First-principles data

According to r2SCAN+rVV10, BaSrZr2O6 [I4mm] has a volume of the unit cell of 289.4 Å³, a number of formula units Z of 2 and a volume per atom of 14.47 Å³.
According to DFT-PBEsol, PtAuAg2 [R-3m] has a volume of the unit cell (hexagonal axes) of 193.8 Å³ and a number of formula units Z of 3.
At the r2SCAN+U level, Mg7NiO8 [P4/mmm] shows a volume of the unit cell (Z = 1) of 148.3 Å³.
At the r2SCAN+rVV10 level, Sc5SbSe4 [Immm] shows a volume of the unit cell (Z = 2) of 423.8 Å³.
According to DFT (LDA), Pb4HgSTe4 [R3m] has a volume of the unit cell (hexagonal axes, Z = 3) of 879.8 Å³ and a volume per atom of 29.33 Å³.
According to DFT-r2SCAN, HoRh2Si2 [I4/mmm] has a volume of the unit cell (10 atoms) of 160.8 Å³ and a volume per atom of 16.08 Å³.
According to r2SCAN+D3(BJ), vulcanite CuTe [Pmmn] has a volume of the unit cell of 89.42 Å³ and a number of formula units Z of 2.
According to DFT-r2SCAN, BeSTe4 [I-4] has a volume of the unit cell (Z = 2) of 343.2 Å³.
At the OFR2 level, L12-ordered CoPt3 shows a volume of the unit cell (Z = 1) of 56.96 Å³ and a volume per atom of 14.24 Å³.
According to LDA+U, BaNiZnF6 [P312] has a volume of the unit cell of 130.1 Å³ and a number of atoms in the cell of 9.
At the r2SCAN+rVV10 level, MgSc2S4 [Fd-3m] shows a volume of the unit cell of 1199 Å³ and a number of atoms in the cell of 56.
At the vdW-DF3-opt1 level, NbPbAs [P4/nmm] shows a volume of the unit cell (Z = 2) of 126.9 Å³.